DFT results

monoclinic CeTm2O4 (C2/m)
functional: r²SCAN+U
density: 8.63 g/cm3
formation energy ΔEcp relative to the most competing phases: 146 meV per atom

hexagonal Ba3AmRu2O9 (P6_3/mmc)
functional: r2SCAN
computed Eg: 0.00 eV

orthorhombic Li2PdBr5 (Cmcm)
functional: r²SCAN+rVV10
palladium 4d density of states at the Fermi energy per eV per palladium atom: 0.24
bromine 4p density of states at the Fermi energy per eV per bromine atom: 0.073

orthorhombic MgCrVS4 (Imma)
functional: r2SCAN
magnetic polarization J: 0.44 T

hexagonal Ba3SbBO3 (P6_3/mmc)
functional: r²SCAN+SOC
σaa/τ at zero doping and T = 900 K: 7.2e-05 ×10¹⁸ per Ω m s

tetragonal Ba2PtGaAl2 (P4mm)
functional: r2SCAN
barium 5d density of states at the Fermi energy per eV per barium atom: 0.52
platinum 5d density of states at the Fermi energy per eV per platinum atom: 0.14
gallium 4s density of states at the Fermi energy per eV per gallium atom: 0.014
gallium 4p density of states at the Fermi energy per eV per gallium atom: 0.22
aluminum 3p density of states at the Fermi energy per eV per aluminum atom: 0.27

MgRh6Zn5 (Immm)
functional: r2SCAN
imaginary dielectric function ε2 (interband only) at 0.5 eV: 39
imaginary dielectric function ε2 (interband only) at 0.75 eV: 21
imaginary dielectric function ε2 (interband only) at 1 eV: 15
imaginary dielectric function ε2 (interband only) at 1.25 eV: 10
imaginary dielectric function ε2 (interband only) at 1.5 eV: 8.1
imaginary dielectric function ε2 (interband only) at 2 eV: 9.6

rhombohedral TlPF6 (R-3m), (0001)-plane biaxial strain: -0.8%
functional: WC
computed Eg: 6.10 eV